{"formula": "LuY", "sg": "Pm-3m", "xc": "PBE", "cell volume V (Z = 1) [Å³]": 62.39}
{"formula": "Ga2AlSb3", "sg": "P3m1", "xc": "LDA", "cell volume V [Å³]": 167.1, "number of formula units Z": 1}
{"formula": "YGaP2", "sg": "P3m1", "xc": "PET-OMat-S (machine-learned potential)", "cell volume V (Z = 1) [Å³]": 104.2}
{"formula": "Cd3PI3", "sg": "Pm", "xc": "r²SCAN", "cell volume V [Å³]": 256.7, "number of atoms in the cell": 7}
{"formula": "W2MoS6O3", "sg": "Cmmm", "xc": "PET-OMat-S (machine-learned potential)", "cell volume V (Z = 2) [Å³]": 558.2}
{"formula": "Cd2SiO4 (cadmium orthosilicate)", "sg": "P-3m1", "xc": "PET-OMAD-S (machine-learned potential)", "cell volume V [Å³]": 184.1, "number of formula units Z": 2, "volume per atom [Å³]": 13.15}
{"formula": "BePbZnCdS4", "sg": "I-4", "xc": "WC", "cell volume V [Å³]": 345.1, "number of formula units Z": 2, "volume per atom [Å³]": 21.57}
{"formula": "SrCaIr2Al6", "sg": "Amm2", "xc": "r²SCAN", "cell volume V [Å³]": 401.5, "number of formula units Z": 2, "volume per atom [Å³]": 20.07}
{"formula": "Cu4TiTe4", "sg": "I-42m", "xc": "AM05", "cell volume V (Z = 2) [Å³]": 418.8, "volume per atom [Å³]": 23.27}
{"formula": "Be2GeSiAs4", "sg": "I-4", "xc": "r²SCAN", "cell volume V [Å³]": 310.2, "number of formula units Z": 2, "volume per atom [Å³]": 19.39}
{"formula": "Ca9Ag2Zn7", "sg": "Pmmm", "xc": "r²SCAN", "cell volume V (18 atoms) [Å³]": 514.8}
{"formula": "CoGeH3", "sg": "Cmcm", "xc": "rev-vdW-DF2", "cell volume V [Å³]": 179.6, "number of atoms in the cell": 20}
{"formula": "CdPSeS2", "sg": "C2/m", "xc": "HSE06+D3", "cell volume V [Å³]": 478.5, "number of atoms in the cell": 20, "volume per atom [Å³]": 23.93}
{"formula": "BaMg2BiAs", "sg": "C2/m", "xc": "optB88-vdW", "cell volume V (Z = 4) [Å³]": 633.5}
{"formula": "MgZnHf4In6", "sg": "C2/m", "xc": "r²SCAN", "cell volume V [Å³]": 500.1, "number of formula units Z": 2}
{"formula": "B2 TiZn", "xc": "PW91", "cell volume V (Z = 1) [Å³]": 30.96}
{"formula": "CsLuZnSe3", "sg": "Cmcm", "xc": "r2SCAN+rVV10", "cell volume V [Å³]": 689.8, "number of formula units Z": 4}
{"formula": "Mg2Zn2SSeTe2", "sg": "P-4", "xc": "MACE-MPA-0+D3(BJ) (machine-learned potential)", "cell volume V [Å³]": 422.1, "number of formula units Z": 2, "volume per atom [Å³]": 26.38}
{"formula": "Ce3CuSnS7", "sg": "P63", "xc": "r²SCAN", "cell volume V (24 atoms) [Å³]": 555.1}
{"formula": "Na3Se4", "sg": "C2", "xc": "vdW-DF-cx", "cell volume V [Å³]": 756.6, "number of atoms in the cell": 28}
{"formula": "K2TaNbO6", "sg": "R3m", "xc": "r²SCAN", "cell volume V (hexagonal axes, 30 atoms) [Å³]": 385.4}
{"formula": "GdAg2Si2", "sg": "I4/mmm", "xc": "r²SCAN", "cell volume V [Å³]": 185.7, "number of formula units Z": 2}
{"formula": "Ra2ZrSnO6", "sg": "Fm-3m", "xc": "PBEsol", "cell volume V [Å³]": 589.8, "number of formula units Z": 4}
{"formula": "HfF2", "sg": "I4/mmm", "xc": "MACE-MPA-0 (machine-learned potential)", "cell volume V [Å³]": 73.82, "number of formula units Z": 2}
{"formula": "BaCu2Al", "sg": "C2/m", "xc": "MACE-MPA-0 (machine-learned potential)", "cell volume V (Z = 2) [Å³]": 187.4}
{"formula": "Sr2MnRuO6", "sg": "I4/m", "xc": "r2SCAN+rVV10", "cell volume V (20 atoms) [Å³]": 234.6}
{"formula": "MnFe3Ga4", "sg": "R3", "xc": "PBEsol", "cell volume V (hexagonal axes) [Å³]": 304.2, "number of atoms in the cell": 24, "volume per atom [Å³]": 12.68}
{"formula": "fcc calcium", "xc": "RPBE", "cell volume V (4 atoms) [Å³]": 177.6, "volume per atom [Å³]": 44.41}
{"formula": "Ra3Er2O5Br2", "sg": "I4/mmm", "xc": "r²SCAN", "cell volume V (24 atoms) [Å³]": 522.2}
{"formula": "HfZn", "sg": "Pm-3m", "xc": "r²SCAN", "cell volume V (2 atoms) [Å³]": 35.14}
{"formula": "BaCaVO4", "sg": "I4mm", "xc": "PBE", "cell volume V (14 atoms) [Å³]": 192.7}
{"formula": "CaSb2O4", "sg": "C2/m", "xc": "r2SCAN+rVV10", "cell volume V (Z = 4) [Å³]": 458.4, "volume per atom [Å³]": 16.37}